Computed values

Q: What does PET-MAD-S 1.6 (machine-learned potential) give for Ga5ScN6 (space group Cm)?
A: The cell volume V is 284.5 Å³, the number of atoms in the cell is 24 and the volume per atom is 11.85 Å³.